DFT results

Fe(SeO$_{3}$)F in P2$_{1}$/c, no. 14, at 600 kelvin by r2SCAN+U → median free path (heat carriers) 20 nm, median speed (heat carriers) 2.6 km/s, median lifetime (heat carriers) 5.7 ps
Sr$_{2}$O(CN$_{2}$) in R-3m, no. 166, at 300 kelvin by r²SCAN → median free path (heat carriers) 17 nm, median speed (heat carriers) 2.7 km/s, median lifetime (heat carriers) 6.3 ps
ZnGa$_{4}$As$_{4}$S in R3m, no. 160, at 300 kelvin by r²SCAN → median free path (heat carriers) 190 nm, median speed (heat carriers) 2.6 km/s, median lifetime (heat carriers) 75 ps
SrZnNi(PO$_{4}$)$_{2}$ in P-1, no. 2, at 300 kelvin by r2SCAN+U → median free path (heat carriers) 36 nm, median speed (heat carriers) 3.0 km/s, median lifetime (heat carriers) 9.3 ps
PdInTaO$_{6}$ in P4$_{2}$nm, no. 102, at 300 kelvin by r²SCAN → median free path (heat carriers) 90 nm, median speed (heat carriers) 3.2 km/s, median lifetime (heat carriers) 25 ps
potassium metatitanate (K$_{2}$TiO$_{3}$) in Cmcm, no. 63, at 300 kelvin by r²SCAN → median free path (heat carriers) 3.0 nm, median speed (heat carriers) 3.4 km/s, median lifetime (heat carriers) 0.70 ps
SrRuO3 in P21/m, at 600 K by r²SCAN → median free path (heat carriers) 13 nm, median speed (heat carriers) 3.1 km/s, median lifetime (heat carriers) 3.7 ps
CsTe$_{2}$O$_{6}$ in R-3m, no. 166, at 600 kelvin by r²SCAN → median free path (heat carriers) 3.8 nm, median speed (heat carriers) 2.5 km/s, median lifetime (heat carriers) 1.6 ps
Y$_{3}$CuGeS$_{7}$ in P6$_{3}$, no. 173, at 300 kelvin by r²SCAN → median free path (heat carriers) 43 nm, median speed (heat carriers) 2.8 km/s, median lifetime (heat carriers) 12 ps
Cu$_{2}$InBSe$_{4}$ in I-4, no. 82, at 300 kelvin by r²SCAN → median free path (heat carriers) 71 nm, median speed (heat carriers) 2.2 km/s, median lifetime (heat carriers) 33 ps
MnGeO in Imm2, no. 44, at 300 kelvin by r²SCAN → median free path (heat carriers) 5.7 nm, median speed (heat carriers) 2.4 km/s, median lifetime (heat carriers) 2.4 ps
copper(II) hexafluoroantimonate (CuSb$_{2}$F$_{12}$) in P-1, no. 2, at 300 kelvin by r2SCAN+rVV10 → median free path (heat carriers) 7.8 nm, median speed (heat carriers) 1.8 km/s, median lifetime (heat carriers) 3.9 ps